First-principles data

tetragonal Ba₂HfS₄ [#139]
functional: r2SCAN + spin-orbit coupling
remark: The undoped crystal's own electrons and holes change the coefficient by 10 μV/K or more up to 10¹⁸ per cm³ at 900 K, and the second set's often at heavier doping and lower temperature too. Those values hang on the gap, and on giving electrons and holes the same relaxation time. r2SCAN usually makes a gap too narrow. HSE06 gives these bands a gap of 1.62 eV
undoped conductivity over relaxation time (600 K): 0.00023 ×10¹⁸ per Ω m s
undoped conductivity over relaxation time (900 K): 0.017 ×10¹⁸ per Ω m s

BaIrIn4 [Pmma]
functional: HSE06 + spin-orbit coupling
undoped conductivity over relaxation time (300 K): 220 ×10¹⁸ per Ω m s
undoped conductivity over relaxation time (600 K): 220 ×10¹⁸ per Ω m s
undoped conductivity over relaxation time (900 K): 220 ×10¹⁸ per Ω m s

orthorhombic Ag₂SeSiTe₂ [#36]
functional: r2SCAN + spin-orbit coupling
remark: The undoped crystal's own electrons and holes change the coefficient by 10 μV/K or more up to 10¹⁸ per cm³ at 600 K and up to 10¹⁹ at 900 K, and the second set's often at heavier doping and lower temperature too. Those values hang on the gap, and on giving electrons and holes the same relaxation time. r2SCAN usually makes a gap too narrow. HSE06 gives these bands a gap of 1.03 eV
undoped conductivity over relaxation time (600 K): 0.0088 ×10¹⁸ per Ω m s
undoped conductivity over relaxation time (900 K): 0.11 ×10¹⁸ per Ω m s

Ag2ZnSnTe2S2 [Fmm2]
functional: HSE06 + spin-orbit coupling
undoped conductivity over relaxation time (300 K): 0.014 ×10¹⁸ per Ω m s
undoped conductivity over relaxation time (600 K): 0.41 ×10¹⁸ per Ω m s
undoped conductivity over relaxation time (900 K): 1.6 ×10¹⁸ per Ω m s

orthorhombic Ba₄OP₂ [#64]
functional: HSE06 + spin-orbit coupling
undoped conductivity over relaxation time (900 K): 0.00044 ×10¹⁸ per Ω m s

trigonal ordered AgGa₀.₅Al₀.₅O₂ [#164]
functional: r2SCAN + spin-orbit coupling
undoped conductivity over relaxation time (900 K): 0.0019 ×10¹⁸ per Ω m s

rhombohedral As₄CdGa₄Se [#160]
functional: r2SCAN + spin-orbit coupling
remark: The undoped crystal's own electrons and holes change the coefficient by 10 μV/K or more up to 10¹⁸ per cm³ at 900 K, and the second set's often at heavier doping and lower temperature too. Those values hang on the gap, and on giving electrons and holes the same relaxation time. r2SCAN usually makes a gap too narrow. HSE06 gives these bands a gap of 1.04 eV
undoped conductivity over relaxation time (a, 600 K): 0.0054 ×10¹⁸ per Ω m s
undoped conductivity over relaxation time (a, 900 K): 0.080 ×10¹⁸ per Ω m s
undoped conductivity over relaxation time (c, 600 K): 0.0040 ×10¹⁸ per Ω m s
undoped conductivity over relaxation time (c, 900 K): 0.060 ×10¹⁸ per Ω m s

TeSe4 [Cc]
functional: HSE06 + spin-orbit coupling
undoped conductivity over relaxation time (600 K): 0.00030 ×10¹⁸ per Ω m s
undoped conductivity over relaxation time (900 K): 0.016 ×10¹⁸ per Ω m s

monoclinic Ba₃Cd₂Sb₄ [#12]
functional: HSE06 + spin-orbit coupling
undoped conductivity over relaxation time (third, 300 K): 1.5 ×10¹⁸ per Ω m s
undoped conductivity over relaxation time (third, 600 K): 1.6 ×10¹⁸ per Ω m s
undoped conductivity over relaxation time (third, 900 K): 1.8 ×10¹⁸ per Ω m s

α-zirconium nitride iodide
functional: r2SCAN + spin-orbit coupling
undoped conductivity over relaxation time (900 K): 0.00061 ×10¹⁸ per Ω m s

monoclinic ordered Hg₀.₅Zn₀.₅S [#8]
functional: HSE06 + spin-orbit coupling
undoped conductivity over relaxation time (900 K): 0.00041 ×10¹⁸ per Ω m s

α-germanium monotelluride
functional: r2SCAN + spin-orbit coupling
remark: The undoped crystal's own electrons and holes change the coefficient by 10 μV/K or more up to 10¹⁸ per cm³ at 600 K and up to 10¹⁹ at 900 K, and the second set's often at heavier doping and lower temperature too. Those values hang on the gap, and on giving electrons and holes the same relaxation time. r2SCAN usually makes a gap too narrow. HSE06 gives these bands a gap of 0.61 eV
undoped conductivity over relaxation time (300 K): 0.0010 ×10¹⁸ per Ω m s
undoped conductivity over relaxation time (600 K): 0.19 ×10¹⁸ per Ω m s
undoped conductivity over relaxation time (900 K): 1.6 ×10¹⁸ per Ω m s

HoD3-type samarium trihydride
functional: HSE06
undoped conductivity over relaxation time (300 K): 0.00023 ×10¹⁸ per Ω m s
undoped conductivity over relaxation time (600 K): 0.040 ×10¹⁸ per Ω m s
undoped conductivity over relaxation time (900 K): 0.28 ×10¹⁸ per Ω m s

orthorhombic NbPt₂ScSn₂ [#31]
functional: HSE06 + spin-orbit coupling
undoped conductivity over relaxation time (600 K): 0.0014 ×10¹⁸ per Ω m s
undoped conductivity over relaxation time (900 K): 0.041 ×10¹⁸ per Ω m s

tetragonal GaPPd₅ [#123]
functional: r2SCAN + spin-orbit coupling
remark: The undoped crystal's own electrons and holes change the coefficient by 10 μV/K or more up to 10²⁰ per cm³ at 300 K, up to 10²¹ at 600 K and up to 10²¹ at 900 K, and the second set's often at heavier doping and lower temperature too. Those values, of which some even have their sign reversed, hang on the overlap, and on giving electrons and holes the same relaxation time. r2SCAN can close a real gap
undoped conductivity over relaxation time (300 K): 200 ×10¹⁸ per Ω m s
undoped conductivity over relaxation time (600 K): 200 ×10¹⁸ per Ω m s
undoped conductivity over relaxation time (900 K): 200 ×10¹⁸ per Ω m s

Ti3GaC2 [P63/mmc]
functional: HSE06 + spin-orbit coupling
undoped conductivity over relaxation time (a, 300 K): 420 ×10¹⁸ per Ω m s
undoped conductivity over relaxation time (a, 600 K): 420 ×10¹⁸ per Ω m s
undoped conductivity over relaxation time (a, 900 K): 420 ×10¹⁸ per Ω m s